r2SCAN predicts that Ir3Ge (No. 140) has a unit cell volume (Z = 4) of 228.3 Å³.

r2SCAN+rVV10 gives RuOF3 (No. 63) a volume of the unit cell (Z = 4) of 261.0 Å³.